According to r2SCAN+rVV10 with HSE06 band edges, Pmn21 WTe2(001) on Pbam Ca2SnO4(010) (remark: this method failed a lab check: a barrier's change between two metals on one substrate) has a barrier height Φ_Bn of 1.95 eV and a barrier height Φ_Bp of 2.53 eV.